aluminium oxyfluoride (Pmmn, orthorhombic) | DFT-r2SCAN | crystal density: 3.40 g/cm³ | E_coh: 5.93 eV atom⁻¹
CuBi (Pmma) | vdW-DF-cx | crystal density: 10.65 g/cm³ | electronic density of states at the Fermi level N(E_F): 0.35 per eV per atom
PtRb2Te2 (Immm, orthorhombic) | DFT-PBE | crystal density: 5.67 g/cm³ | formation energy with respect to competing phases: -35 meV atom⁻¹ | E_coh: 3.19 eV atom⁻¹
KVMoO6 (Cm) | r2SCAN+rVV10 | crystal density: 3.66 g/cm³ | E_coh: 5.58 eV atom⁻¹
potassium hexafluoroaurate (R-3, rhombohedral) | DFT-r2SCAN | crystal density: 4.98 g/cm³ | E_coh: 2.89 eV atom⁻¹
Au9Rb4 (R-3m, rhombohedral) | DFT-r2SCAN | crystal density: 10.32 g/cm³ | E_coh: 2.86 eV atom⁻¹ | electronic density of states at the Fermi level N(E_F): 0.284 per eV per atom
IP21Rb4 (Cmcm, orthorhombic) | r2SCAN+rVV10 | crystal density: 2.61 g/cm³ | formation energy with respect to competing phases: -15 meV atom⁻¹ | E_coh: 3.41 eV atom⁻¹
CaGaHSi (P4/nmm, tetragonal) | DFT-r2SCAN | crystal density: 3.41 g/cm³ | formation energy with respect to competing phases: 96 meV atom⁻¹ | E_coh: 3.36 eV atom⁻¹ | electronic density of states at the Fermi level N(E_F): 0.18 per eV per atom
LiMn4AsTe3 (P2221) | r2SCAN+rVV10 | crystal density: 4.91 g/cm³ | formation energy with respect to competing phases: 29 meV atom⁻¹ | E_coh: 3.49 eV atom⁻¹
Bi2CuRbSe2Te2 (Cmcm, orthorhombic) | r2SCAN+rVV10 | crystal density: 6.66 g/cm³ | formation energy with respect to competing phases: 38 meV atom⁻¹ | E_coh: 3.07 eV atom⁻¹
IrNRe3 (P6_3mc, hexagonal) | DFT-r2SCAN | crystal density: 20.13 g/cm³ | formation energy with respect to competing phases: 105 meV atom⁻¹ | E_coh: 7.00 eV atom⁻¹ | electronic density of states at the Fermi level N(E_F): 0.50 per eV per atom
BeMn2Ti2Zn (C2/m, monoclinic) | DFT-r2SCAN | crystal density: 5.50 g/cm³ | E_coh: 3.65 eV atom⁻¹ | electronic density of states at the Fermi level N(E_F): 0.70 per eV per atom
NiPbSb3Y4 (Immm, orthorhombic) | DFT-r2SCAN | crystal density: 6.64 g/cm³ | formation energy with respect to competing phases: 41 meV atom⁻¹ | E_coh: 4.58 eV atom⁻¹ | electronic density of states at the Fermi level N(E_F): 0.44 per eV per atom
OsSc (Pm-3m, cubic) | DFT-r2SCAN | crystal density: 11.87 g/cm³ | E_coh: 6.42 eV atom⁻¹ | electronic density of states at the Fermi level N(E_F): 1.13 per eV per atom
AuNaSe (Fddd, orthorhombic) | r2SCAN+rVV10 | crystal density: 6.62 g/cm³ | formation energy with respect to competing phases: 26 meV atom⁻¹ | E_coh: 3.22 eV atom⁻¹
Co2GaNb2Sb (I-42d, tetragonal) | DFT-r2SCAN | crystal density: 8.38 g/cm³ | formation energy with respect to competing phases: -16 meV atom⁻¹ | E_coh: 5.01 eV atom⁻¹
Ca4I5Sb (Cmmm, orthorhombic) | r2SCAN+D3 | crystal density: 4.04 g/cm³
Ge3Ni2SiY3 (Fdd2, orthorhombic) | DFT-r2SCAN | crystal density: 6.11 g/cm³ | formation energy with respect to competing phases: 53 meV atom⁻¹ | E_coh: 5.04 eV atom⁻¹ | electronic density of states at the Fermi level N(E_F): 0.60 per eV per atom
AlAuSe2 (Ibam, orthorhombic) | r2SCAN+D4 | crystal density: 6.51 g/cm³ | formation energy with respect to competing phases: -12 meV atom⁻¹
Br2CoSe (Immm, orthorhombic) | r2SCAN+rVV10 | crystal density: 5.44 g/cm³ | E_coh: 2.76 eV atom⁻¹ | electronic density of states at the Fermi level N(E_F): 0.403 per eV per atom
Lu2O6W (Fddd, orthorhombic) | DFT-r2SCAN | crystal density: 8.09 g/cm³ | formation energy with respect to competing phases: 98 meV atom⁻¹ | E_coh: 6.93 eV atom⁻¹
Ag2CsSe4Ta (Ama2, orthorhombic) | r2SCAN+rVV10 | crystal density: 5.73 g/cm³ | E_coh: 4.08 eV atom⁻¹
LiSnYb (P-6m2, hexagonal) | DFT-r2SCAN | crystal density: 6.95 g/cm³ | formation energy with respect to competing phases: -45 meV atom⁻¹ | E_coh: 2.95 eV atom⁻¹ | electronic density of states at the Fermi level N(E_F): 1.34 per eV per atom
Al7C8Ce2Mg3 (P3m1, trigonal) | DFT-r2SCAN | crystal density: 4.18 g/cm³ | formation energy with respect to competing phases: 55 meV atom⁻¹ | E_coh: 5.17 eV atom⁻¹ | electronic density of states at the Fermi level N(E_F): 0.21 per eV per atom
UO2(OH)2·H2O (Pnc2, orthorhombic), treated as non-magnetic | r2SCAN+rVV10 | crystal density: 4.74 g/cm³ | E_coh: 4.87 eV atom⁻¹ [lab value: UO3(H2O)2 (schoepite, Pbca): density = 4.83 g/cm³ (X-ray density from cell)]
AgS2Y (P2_1/c, monoclinic) | DFT-r2SCAN | crystal density: 4.77 g/cm³ | formation energy with respect to competing phases: 7 meV atom⁻¹
potassium uranate (I4/mmm, tetragonal) | DFT-r2SCAN | crystal density: 5.08 g/cm³ | formation energy with respect to competing phases: -65 meV atom⁻¹ | E_coh: 5.50 eV atom⁻¹
Cl6Rb3Y (P4_2/m, tetragonal) | r2SCAN+rVV10 | crystal density: 3.08 g/cm³ | formation energy with respect to competing phases: -9 meV atom⁻¹ | E_coh: 4.00 eV atom⁻¹
Cu7S8Y3 (P3m1, trigonal) | DFT-PBE | crystal density: 4.88 g/cm³ | formation energy with respect to competing phases: 34 meV atom⁻¹ | E_coh: 4.38 eV atom⁻¹
B8P6Ti3 (P-3m1, trigonal) | DFT-PBE | crystal density: 3.59 g/cm³ | formation energy with respect to competing phases: 147 meV atom⁻¹ | E_coh: 5.69 eV atom⁻¹ | electronic density of states at the Fermi level N(E_F): 0.46 per eV per atom
CsNi3Se4 (P6/mmm, hexagonal) | DFT-r2SCAN | crystal density: 4.95 g/cm³ | formation energy with respect to competing phases: 17 meV atom⁻¹ | E_coh: 3.68 eV atom⁻¹ | electronic density of states at the Fermi level N(E_F): 0.56 per eV per atom
CILa (C2/m, monoclinic) | r2SCAN+rVV10 | crystal density: 5.44 g/cm³ | E_coh: 5.57 eV atom⁻¹ | electronic density of states at the Fermi level N(E_F): 0.32 per eV per atom